Simulation summary

Task: estimate the Boltzmann equation in r2SCAN result for α-Ga4GeO8 in C2/m.
Answer: share of the lattice thermal conductivity that is tunnelling between modes at 300 K by the Boltzmann equation in r2SCAN 2.36 %, ratio of the best direction's lattice thermal conductivity to the worst's at 300 K by the Boltzmann equation in r2SCAN 2.42, lattice thermal conductivity in its worst direction at 300 K by the Boltzmann equation in r2SCAN 9.31 W/(m K), mean width of the phonons, as a share of their frequency, at 300 K by the Boltzmann equation in r2SCAN 1.39 %, mean lattice thermal conductivity at 300 K by the Boltzmann equation in r2SCAN 15.01 W/(m K) and mean lattice thermal conductivity in r2SCAN at 300 K in grains of 20 nm 5.41 W/(m K)

Q: What does Boltzmann equation in r2SCAN give for Ge(TeO3)2 in P2_1/c, #14?
A: The share of the lattice thermal conductivity that is tunnelling between modes at 300 K by the Boltzmann equation in r2SCAN is 3.00 %, the ratio of the best direction's lattice thermal conductivity to the worst's at 300 K by the Boltzmann equation in r2SCAN is 2.48, the lattice thermal conductivity in its worst direction at 300 K by the Boltzmann equation in r2SCAN is 4.55 W/(m K), the mean width of the phonons, as a share of their frequency, at 300 K by the Boltzmann equation in r2SCAN is 1.30 % and the mean lattice thermal conductivity in r2SCAN at 300 K is 7.35 W/(m K).

Q: What does Boltzmann equation in r2SCAN give for Be2GeO4 in I-4, #82?
A: The share of the lattice thermal conductivity that is tunnelling between modes at 300 K by the Boltzmann equation in r2SCAN is 0.17 %, the ratio of the best direction's lattice thermal conductivity to the worst's at 300 K by the Boltzmann equation in r2SCAN is 1.14, the lattice thermal conductivity in its worst direction at 300 K by the Boltzmann equation in r2SCAN is 51.92 W/(m K), the mean width of the phonons, as a share of their frequency, at 300 K by the Boltzmann equation in r2SCAN is 0.40 % and the mean lattice thermal conductivity at 300 K by the Boltzmann equation in r2SCAN is 56.66 W/(m K).

Task: estimate the Boltzmann equation in r2SCAN+rVV10 result for Mg2ZnSe2S in Cmc21.
Answer: share of the lattice thermal conductivity that is tunnelling between modes at 300 K by the Boltzmann equation in r2SCAN 1.41 %, ratio of the best direction's lattice thermal conductivity to the worst's at 300 K by the Boltzmann equation in r2SCAN 1.13, lattice thermal conductivity in its worst direction at 300 K by the Boltzmann equation in r2SCAN 9.38 W/(m K), mean width of the phonons, as a share of their frequency, at 300 K by the Boltzmann equation in r2SCAN 1.16 % and mean lattice thermal conductivity in r2SCAN with dispersion forces at 300 K 10.06 W/(m K)

Q: What does Boltzmann equation in r2SCAN give for the actinium antimonide AcSb in Fm-3m, #225?
A: The share of the lattice thermal conductivity that is tunnelling between modes at 300 K by the Boltzmann equation in r2SCAN is 0.00 %, the ratio of the best direction's lattice thermal conductivity to the worst's at 300 K by the Boltzmann equation in r2SCAN is 1.00, the lattice thermal conductivity in its worst direction at 300 K by the Boltzmann equation in r2SCAN is 11.63 W/(m K), the mean width of the phonons, as a share of their frequency, at 300 K by the Boltzmann equation in r2SCAN is 0.50 % and the mean lattice thermal conductivity in r2SCAN at 300 K is 11.63 W/(m K).

Task: estimate the Boltzmann equation in r2SCAN result for stannite CuZn2InS4 in I-42m.
Answer: share of the lattice thermal conductivity that is tunnelling between modes at 300 K by the Boltzmann equation in r2SCAN 1.30 %, ratio of the best direction's lattice thermal conductivity to the worst's at 300 K by the Boltzmann equation in r2SCAN 1.01, lattice thermal conductivity in its worst direction at 300 K by the Boltzmann equation in r2SCAN 13.44 W/(m K), mean width of the phonons, as a share of their frequency, at 300 K by the Boltzmann equation in r2SCAN 1.55 % and mean lattice thermal conductivity in r2SCAN at 300 K 13.6 W/(m K)

Q: What does Boltzmann equation in r2SCAN give for the gallium tantalum oxide GaTaO4 in Pnc2, #30?
A: The share of the lattice thermal conductivity that is tunnelling between modes at 300 K by the Boltzmann equation in r2SCAN is 7.00 %, the ratio of the best direction's lattice thermal conductivity to the worst's at 300 K by the Boltzmann equation in r2SCAN is 1.50, the lattice thermal conductivity in its worst direction at 300 K by the Boltzmann equation in r2SCAN is 5.06 W/(m K), the mean width of the phonons, as a share of their frequency, at 300 K by the Boltzmann equation in r2SCAN is 2.50 %, the mean lattice thermal conductivity at 300 K by the Boltzmann equation in r2SCAN is 6.70 W/(m K) and the mean lattice thermal conductivity in r2SCAN at 300 K in grains of 20 nm is 3.1 W/(m K).

Task: estimate the Boltzmann equation in r2SCAN result for the europium aluminum sulfide EuAl2S4 in Cccm, #66.
Answer: share of the lattice thermal conductivity that is tunnelling between modes at 300 K by the Boltzmann equation in r2SCAN 3.31 % and mean width of the phonons, as a share of their frequency, at 300 K by the Boltzmann equation in r2SCAN 1.67 %

Q: What does Boltzmann equation in r2SCAN give for wurtz-stannite AgCd2GaS4?
A: The share of the lattice thermal conductivity that is tunnelling between modes at 300 K by the Boltzmann equation in r2SCAN is 5.36 %, the ratio of the best direction's lattice thermal conductivity to the worst's at 300 K by the Boltzmann equation in r2SCAN is 1.12, the lattice thermal conductivity in its worst direction at 300 K by the Boltzmann equation in r2SCAN is 1.81 W/(m K), the mean width of the phonons, as a share of their frequency, at 300 K by the Boltzmann equation in r2SCAN is 2.21 % and the mean lattice thermal conductivity at 300 K by the Boltzmann equation in r2SCAN is 1.93 W/(m K).

Q: What does Boltzmann equation in r2SCAN give for the actinium tantalum oxide AcTaO4 in Cmc2_1, #36?
A: The share of the lattice thermal conductivity that is tunnelling between modes at 300 K by the Boltzmann equation in r2SCAN is 14.38 %, the ratio of the best direction's lattice thermal conductivity to the worst's at 300 K by the Boltzmann equation in r2SCAN is 3.74, the lattice thermal conductivity in its worst direction at 300 K by the Boltzmann equation in r2SCAN is 1.42 W/(m K), the mean width of the phonons, as a share of their frequency, at 300 K by the Boltzmann equation in r2SCAN is 3.61 %, the mean lattice thermal conductivity at 300 K by the Boltzmann equation in r2SCAN is 3.09 W/(m K) and the mean lattice thermal conductivity in r2SCAN at 300 K in grains of 20 nm is 2.1 W/(m K).

Task: estimate the Boltzmann equation in r2SCAN result for the calcium silver zinc phosphide Ca3Ag2Zn2P4 in P-3m1, #164.
Answer: share of the lattice thermal conductivity that is tunnelling between modes at 300 K by the Boltzmann equation in r2SCAN 6.72 % and mean width of the phonons, as a share of their frequency, at 300 K by the Boltzmann equation in r2SCAN 2.70 %

Task: estimate the Boltzmann equation in r2SCAN result for HgZnTe2 in Pna21.
Answer: share of the lattice thermal conductivity that is tunnelling between modes at 300 K by the Boltzmann equation in r2SCAN 9.73 %, ratio of the best direction's lattice thermal conductivity to the worst's at 300 K by the Boltzmann equation in r2SCAN 1.32, lattice thermal conductivity in its worst direction at 300 K by the Boltzmann equation in r2SCAN 0.77 W/(m K), mean width of the phonons, as a share of their frequency, at 300 K by the Boltzmann equation in r2SCAN 4.03 % and mean lattice thermal conductivity at 300 K by the Boltzmann equation in r2SCAN 0.90 W/(m K)

Q: What does Boltzmann equation in r2SCAN give for Zn3N2 in Ia-3?
A: The share of the lattice thermal conductivity that is tunnelling between modes at 300 K by the Boltzmann equation in r2SCAN is 25.02 %, the ratio of the best direction's lattice thermal conductivity to the worst's at 300 K by the Boltzmann equation in r2SCAN is 1.00, the lattice thermal conductivity in its worst direction at 300 K by the Boltzmann equation in r2SCAN is 2.90 W/(m K), the mean width of the phonons, as a share of their frequency, at 300 K by the Boltzmann equation in r2SCAN is 4.31 %, the mean lattice thermal conductivity at 300 K by the Boltzmann equation in r2SCAN is 2.90 W/(m K) and the mean lattice thermal conductivity in r2SCAN at 300 K in grains of 20 nm is 1.6 W/(m K).

Task: estimate the Boltzmann equation in r2SCAN result for ZnInPS in R3m, #160.
Answer: share of the lattice thermal conductivity that is tunnelling between modes at 300 K by the Boltzmann equation in r2SCAN 0.54 %, ratio of the best direction's lattice thermal conductivity to the worst's at 300 K by the Boltzmann equation in r2SCAN 1.22, lattice thermal conductivity in its worst direction at 300 K by the Boltzmann equation in r2SCAN 12.41 W/(m K), mean width of the phonons, as a share of their frequency, at 300 K by the Boltzmann equation in r2SCAN 2.01 % and mean lattice thermal conductivity in r2SCAN at 300 K 13.3 W/(m K)

Task: estimate the Boltzmann equation in r2SCAN result for orthorhombic InVO4.
Answer: share of the lattice thermal conductivity that is tunnelling between modes at 300 K by the Boltzmann equation in r2SCAN 1.79 %, ratio of the best direction's lattice thermal conductivity to the worst's at 300 K by the Boltzmann equation in r2SCAN 1.61, lattice thermal conductivity in its worst direction at 300 K by the Boltzmann equation in r2SCAN 9.27 W/(m K), mean width of the phonons, as a share of their frequency, at 300 K by the Boltzmann equation in r2SCAN 1.53 % and mean lattice thermal conductivity in r2SCAN at 300 K 11.9 W/(m K)

Q: What does Boltzmann equation in r2SCAN+rVV10 give for the yttrium silver telluride YAgTe2 in P-42_1m, #113?
A: The share of the lattice thermal conductivity that is tunnelling between modes at 300 K by the Boltzmann equation in r2SCAN is 14.57 %, the ratio of the best direction's lattice thermal conductivity to the worst's at 300 K by the Boltzmann equation in r2SCAN is 1.00, the lattice thermal conductivity in its worst direction at 300 K by the Boltzmann equation in r2SCAN is 1.13 W/(m K), the mean width of the phonons, as a share of their frequency, at 300 K by the Boltzmann equation in r2SCAN is 4.61 % and the mean lattice thermal conductivity in r2SCAN with dispersion forces at 300 K is 1.13 W/(m K).

Task: estimate the Boltzmann equation in r2SCAN result for the barium yttrium gallium telluride Ba2YGaTe5 in Cmc2_1, #36.
Answer: share of the lattice thermal conductivity that is tunnelling between modes at 300 K by the Boltzmann equation in r2SCAN 8.64 %, ratio of the best direction's lattice thermal conductivity to the worst's at 300 K by the Boltzmann equation in r2SCAN 4.38, lattice thermal conductivity in its worst direction at 300 K by the Boltzmann equation in r2SCAN 0.51 W/(m K), mean width of the phonons, as a share of their frequency, at 300 K by the Boltzmann equation in r2SCAN 1.76 %, mean lattice thermal conductivity at 300 K by the Boltzmann equation in r2SCAN 1.17 W/(m K) and mean lattice thermal conductivity in r2SCAN at 300 K in grains of 20 nm 0.646 W/(m K)

Task: estimate the Boltzmann equation in r2SCAN result for GeSiO4 in I-4, #82.
Answer: share of the lattice thermal conductivity that is tunnelling between modes at 300 K by the Boltzmann equation in r2SCAN 2.00 %, ratio of the best direction's lattice thermal conductivity to the worst's at 300 K by the Boltzmann equation in r2SCAN 1.50, lattice thermal conductivity in its worst direction at 300 K by the Boltzmann equation in r2SCAN 8.98 W/(m K), mean width of the phonons, as a share of their frequency, at 300 K by the Boltzmann equation in r2SCAN 1.70 %, mean lattice thermal conductivity at 300 K by the Boltzmann equation in r2SCAN 12.00 W/(m K) and mean lattice thermal conductivity in r2SCAN at 300 K in grains of 20 nm 5.62 W/(m K)

Task: estimate the Boltzmann equation in r2SCAN result for Li5Cu(PO4)2 in Pm, #6.
Answer: share of the lattice thermal conductivity that is tunnelling between modes at 300 K by the Boltzmann equation in r2SCAN 15.47 %, ratio of the best direction's lattice thermal conductivity to the worst's at 300 K by the Boltzmann equation in r2SCAN 1.34, lattice thermal conductivity in its worst direction at 300 K by the Boltzmann equation in r2SCAN 2.76 W/(m K), mean width of the phonons, as a share of their frequency, at 300 K by the Boltzmann equation in r2SCAN 3.24 % and mean lattice thermal conductivity in r2SCAN at 300 K 3.21 W/(m K)

Task: estimate the Boltzmann equation in r2SCAN result for Ca9Sn3O2 in P-3m1.
Answer: share of the lattice thermal conductivity that is tunnelling between modes at 300 K by the Boltzmann equation in r2SCAN 9.99 %, ratio of the best direction's lattice thermal conductivity to the worst's at 300 K by the Boltzmann equation in r2SCAN 1.09, lattice thermal conductivity in its worst direction at 300 K by the Boltzmann equation in r2SCAN 4.00 W/(m K), mean width of the phonons, as a share of their frequency, at 300 K by the Boltzmann equation in r2SCAN 1.88 % and mean lattice thermal conductivity in r2SCAN at 300 K 4.2 W/(m K)

Q: What does Boltzmann equation in r2SCAN give for Ca2Ge3O8 in C2/m?
A: The share of the lattice thermal conductivity that is tunnelling between modes at 300 K by the Boltzmann equation in r2SCAN is 6.37 %, the ratio of the best direction's lattice thermal conductivity to the worst's at 300 K by the Boltzmann equation in r2SCAN is 1.67, the lattice thermal conductivity in r2SCAN at 300 K in the worst direction is 6.07 W/(m K), the mean width of the phonons, as a share of their frequency, at 300 K by the Boltzmann equation in r2SCAN is 2.51 % and the mean lattice thermal conductivity at 300 K by the Boltzmann equation in r2SCAN is 7.63 W/(m K).

Task: estimate the Boltzmann equation in r2SCAN+rVV10 result for GaSbS4 in P2/m.
Answer: share of the lattice thermal conductivity that is tunnelling between modes at 300 K by the Boltzmann equation in r2SCAN 3.00 %, ratio of the best direction's lattice thermal conductivity to the worst's at 300 K by the Boltzmann equation in r2SCAN 4.44, lattice thermal conductivity in its worst direction at 300 K by the Boltzmann equation in r2SCAN 1.92 W/(m K), mean width of the phonons, as a share of their frequency, at 300 K by the Boltzmann equation in r2SCAN 3.00 % and mean lattice thermal conductivity at 300 K by the Boltzmann equation in r2SCAN 5.84 W/(m K)

Task: estimate the Boltzmann equation in r2SCAN+rVV10 result for MgBeGe2As4 in I-4, #82.
Answer: share of the lattice thermal conductivity that is tunnelling between modes at 300 K by the Boltzmann equation in r2SCAN 0.23 %, ratio of the best direction's lattice thermal conductivity to the worst's at 300 K by the Boltzmann equation in r2SCAN 1.08, lattice thermal conductivity in its worst direction at 300 K by the Boltzmann equation in r2SCAN 22.54 W/(m K), mean width of the phonons, as a share of their frequency, at 300 K by the Boltzmann equation in r2SCAN 0.57 % and mean lattice thermal conductivity in r2SCAN with dispersion forces at 300 K 23.7 W/(m K)

Task: estimate the Boltzmann equation in r2SCAN result for perovskite CaHfO3.
Answer: share of the lattice thermal conductivity that is tunnelling between modes at 300 K by the Boltzmann equation in r2SCAN 10.15 %, ratio of the best direction's lattice thermal conductivity to the worst's at 300 K by the Boltzmann equation in r2SCAN 1.18, lattice thermal conductivity in its worst direction at 300 K by the Boltzmann equation in r2SCAN 4.45 W/(m K), mean width of the phonons, as a share of their frequency, at 300 K by the Boltzmann equation in r2SCAN 2.35 %, mean lattice thermal conductivity at 300 K by the Boltzmann equation in r2SCAN 4.91 W/(m K) and mean lattice thermal conductivity in r2SCAN at 300 K in grains of 20 nm 2.52 W/(m K)